Compound & Space group & Case & Theory & Result \\
\hline
(121) tetragonal PdSe surface & P42/m & Se-terminated, with Se and Pd beneath & DFT (r2SCAN) & shift of the outer Se atoms toward the vacuum, relative to the slab midplane -0.12 Å \\
(21-31) rhombohedral La6SbO12 surface & R-3 & O-terminated, with O and 2 O beneath & DFT (r2SCAN) & shift of the outer O atoms toward the vacuum, relative to the slab midplane -0.38 Å \\
(100) monoclinic MoSrSiO5 surface & C2/c & O-terminated, with O and SrMoSiO beneath & r2SCAN+U & shift of the outer O atoms toward the vacuum, relative to the slab midplane -0.18 Å \\